NbMoSi4 [P2] by r²SCAN => PDOS(E_F) of niobium 4d orbitals per eV per atom of Nb 0.64, PDOS(E_F) of molybdenum 4d orbitals per eV per atom of Mo 0.66, PDOS(E_F) of silicon 3p orbitals per eV per atom of Si 0.058
SrPdSb [P6₃/mmc] by OFR2 => cell volume per atom 26.6 Å^3/atom
Cs2HgF4 [I4/mmm], (001) surface, 14.2 Å film by N12-SX => conduction band minimum below the vacuum level 2.09 eV
Ti₅RhGa₂ [I4/mmm] by r²SCAN => modulus of elasticity in shear 54.5 GPa, elastic modulus 144 GPa, negative ratio of transverse to axial strain 0.33, crystallographic density D_x 6.43 g/cm^3, hydrostatic bulk modulus 137 GPa, A_U 0.59
Ti3O3N2 [Cmcm], at 300 K by r²SCAN => phononic part of the thermal conductivity for heat flow along the crystallographic a axis 10 W m-1 K-1, lattice thermal conductivity κ_l in the b direction 8.8 W m-1 K-1, κ_L along c 11 W m-1 K-1
Li₂ZnSi [P6₃/mmc] by r²SCAN => bulk modulus K 50 GPa
Sr3Al [P4/mmm] by LDA => bulk modulus K 24 GPa
Y3Ga2Al2N7 [R3m] by r²SCAN => cell volume per atom 11.3 Å^3/atom
Li2ReCl6 [R-3] by HSE06 => computed band-gap energy 3.00 eV
Y8C3Se3S [R-3m] by r²SCAN => Y 4d orbital occupancy per atom 1.9, C 2p orbital occupancy per atom 3.4, mean energy of the filled carbon 2p states measured from the Fermi level -2.00 eV, Se 4p orbital occupancy per atom 4.7, mean energy of the filled selenium 4p states measured from the Fermi level -4.23 eV, S 3p orbital occupancy per atom 4.6
NaLi2BiBr6 [R-3], +2.25% biaxial strain in the (0001) plane by HSE06 => computed band-gap energy 4.19 eV
Ga2SnI6 [R3] by r2SCAN+D3(BJ) => E_form -0.79 eV/atom
CdZnGeO4 [Cmcm], neutral Zn vacancy, 28-atom cell, from the pure elements by HSE06 => formation enthalpy 6.74 eV
Zn₄Bi₂IBr [I4̄] by HLE17 => conduction-band effective mass 0.06 m_0
YbFe2O4 [C2/m] by r²SCAN (remark: 4f moments left out) => magnetic moment 0.00 μ_B/atom
4H-SnS2 [P63mc], +2% uniaxial strain along [11-20], other dimensions held by rev-vdW-DF2 => lowest photon energy hν with α ≥ 10 μm⁻¹ 2.004 eV, spectral reflectance at 589 nm 32.58 %, refractive index at 589 nm 3.563, optical constant k at λ = 589 nm 0.565, refractive index at 193 nm 1.765, optical constant k at λ = 193 nm 2.715; vs measured: unstrained SnS2 (P-3m1): refractive index 2.85 (at 589 nm, middle principal value)